Computed values

NaHTeO3 (P-1) by HSE06 => total magnetic moment 0.00 μB/formula unit
Os2La (P63/mmc) by optB86b-vdW => total spin moment 0.00 μB per formula unit
YBiO3 (Pnma) by r2SCAN => magnetic moment per formula unit 0.00 μB
AlB2P2N (P3m1) by r2SCAN => net moment 0.00 μB per formula unit